Sr2ZnBN3 (space group P4/mmm) was studied in MACE-MPA-0 (machine-learned potential), where its atomic volume equals 15.8 Å³/atom.
monolayer MoSi2N4 on PtTe was studied in r²SCAN+rVV10 with HSE06 band edges (remark: this method failed a lab check: a barrier's change between two contacts, against spectra), where its n-type SBH equals 1.09 eV and its p-type SBH equals 1.29 eV.
Within HSE06, B1 H4 Na1 (space group P42/nmc) is found to have a calculated Eg of 7.59 eV.
hexagonal AcBr3(10-10) with an orthorhombic BaBr2(001) overlayer was studied in r²SCAN+rVV10, where its work of interfacial separation equals 0.385 J/m2, its shortest interatomic distance across the interface equals 3.37 Å and its potential step due to the interface dipole equals -0.535 eV.
Within r2SCAN, a (010) slab of potassium lithium lead oxide (KLi3PbO4) (space group P-1) (terminated by K over O) is found to have a displacement of surface potassium atoms away from the middle of the slab of -0.06 Å.
indium aluminum phosphide (InAl5P6) (space group C222) was studied in PET-OMat-S+D3(BJ) (machine-learned potential), where its ΔEf equals -0.51 eV atom⁻¹.
Within r²SCAN+rVV10 with HSE06 band edges, cubic SrZrO3(110) with an orthorhombic LaInO3(001) overlayer is found to have a band offset VBM(film) − VBM(substrate) of 0.40 eV and a band offset CBM(film) − CBM(substrate) of -0.10 eV.
GaBN2 (space group R3m) was studied in AM05, where its electron effective mass equals 0.43 m_0.
WMoSe4 (space group P-6m2) was studied in r²SCAN+rVV10 shifted to the HSE06 gap, where its refractive index perpendicular to the c axis at 589 nm equals 4.67 and its index of refraction for c-polarized light (589 nm) equals 3.33.
Ca3PtCu (space group Pmmn) was studied in r2SCAN, where its calculated band gap including spin-orbit coupling equals 0.00 eV.
intermetallic SrRu2Ga3 (space group P6/mmm) was studied in LDA, where its calculated Eg equals 0.00 eV.
Within PET-OMat-S (machine-learned potential), intermetallic Ta2CoRu3 (space group R-3m) is found to have a B0 of 255 GPa.